crystal & symmetry & method & cell volume [Å³] & number of atoms in the cell \\
\hline
Zr5TaPd2Zn4 & I4/mmm & PET-MAD-S 1.6 (machine-learned potential) & 430.1 & 24 \\
Cs2KSbBr6 & Fm-3m & r²SCAN & 1642 & 40 \\